Computed values

[HSE06] Sc2S2Te (space group No. 71), -1.5% (001) biaxial strain: longest Te–neighbour distance in the first coordination sphere = 2.891 angstrom, εzz (z normal to the (001) plane) = 1.232 %